Calculated properties

According to DFT (PBEsol), the (100) surface of Cd6S5Te (C2) (6.3 Å film) has a γ$_{surf}$ of 0.44 J m⁻².

At the r2SCAN+rVV10 and r2SCAN level, AgGaSnTe$_{4}$ (#82) shows a frequency of the strongest Raman-active phonon of 126 1/cm, a Raman peak area percent (strongest line) of 31, a Raman efficiency (strongest line) of 26000 ×10⁻⁹ per cm per sr, a Raman efficiency summed over all modes of 86000 ×10⁻⁹ per cm per sr and an average electronic dielectric constant of 10.53.